DFT (r2SCAN) gives SrOs2O6 in Pmma a formation energy of -1.61 eV/atom. DFT (r2SCAN) gives NbOsB in Pmma a formation energy of -0.57 eV/atom. DFT (r2SCAN) gives BiCrO3 in R3c a formation energy of -1.84 eV/atom. DFT-PBEsol gives TaNbCN in P3m1 a formation energy of -0.41 eV/atom.